{"compound": "amorphous Ta56Ti37Nb7 oxide", "method": "r2SCAN meta-GGA", "remark": "a learned potential made the glass", "static relative permittivity": 22.419}
{"compound": "amorphous Si91P9 oxide", "method": "r2SCAN meta-GGA", "remark": "a learned potential made the glass", "static relative permittivity": 3.861}
{"compound": "a-SiYOxNy (Si:Y = 66:34, O:N = 38:62)", "method": "r2SCAN meta-GGA", "remark": "a learned potential made the glass", "static relative permittivity": 12.139}
{"compound": "a-Si0.68P0.15Li0.09Zr0.08O1.94", "method": "r2SCAN meta-GGA", "remark": "a learned potential made the glass", "static relative permittivity": 4.844}
{"compound": "a-Si0.66B0.29Al0.05O1.83", "method": "r2SCAN meta-GGA", "remark": "a learned potential made the glass", "static relative permittivity": 3.795}
{"compound": "amorphous As16Ge14Se70", "method": "r2SCAN meta-GGA", "remark": "a learned potential made the glass", "static relative permittivity": 9.348}
{"compound": "a-Al0.62Mg0.23Si0.15O1.46", "method": "r2SCAN meta-GGA", "remark": "a learned potential made the glass", "static relative permittivity": 8.283}
{"compound": "a-In0.56Ga0.3Zn0.14O1.43", "method": "r2SCAN meta-GGA", "remark": "a learned potential made the glass", "static relative permittivity": 14.016}
{"compound": "amorphous Sn72Zn28 oxide", "method": "r2SCAN meta-GGA", "remark": "a learned potential made the glass", "static relative permittivity": 15.450}
{"compound": "a-As0.36Se0.32S0.32", "method": "r2SCAN meta-GGA", "remark": "a learned potential made the glass", "static relative permittivity": 9.30}
{"compound": "a-In0.65Ga0.35Ox", "method": "r2SCAN meta-GGA", "remark": "a learned potential made the glass", "static relative permittivity": 14.614}
{"compound": "a-W0.33Ti0.16Te0.51O2.33", "method": "r2SCAN meta-GGA", "remark": "a learned potential made the glass", "static relative permittivity": 24.604}
{"compound": "a-Ge0.33Te0.1Se0.57", "method": "r2SCAN meta-GGA", "remark": "a learned potential made the glass", "static relative permittivity": 10.007}
{"compound": "amorphous Ge37In18Se45", "method": "r2SCAN meta-GGA", "remark": "a learned potential made the glass", "static relative permittivity": 24.397}
{"compound": "a-Si0.57Al0.16Mg0.16Sr0.11O1.65", "method": "r2SCAN meta-GGA", "remark": "a learned potential made the glass", "static relative permittivity": 6.309}
{"compound": "a-Ge0.11As0.18Se0.29S0.42", "method": "r2SCAN meta-GGA", "remark": "a learned potential made the glass", "static relative permittivity": 7.519}